Calculated properties

| Compound | Symmetry | System | Theory | Result |
|---|---|---|---|---|
| C$_2$Mg | - | (110)-cut slab, around 14 Å in thickness | HSE06 hybrid DFT | ionization potential 7.2 eV |
| C$_{14}$H$_{16}$N$_2$O$_8$Zn | P$\bar{1}$ | (010) slab, outermost layer half a layer of H, subsurface O and CH, from the bulk band edges | r²SCAN+rVV10 | surface ionization potential 7.0 eV |
| AlCOY | P6$_3$mc | (11$\bar{2}$0) slab, d$_{slab}$ = 5.1 Å | N12-SX | surface ionization potential 3.5 eV |
| MoN$_4$Sr$_3$ | C2/c | (001) slab | r2SCAN meta-GGA | surface ionization potential 3.0 eV |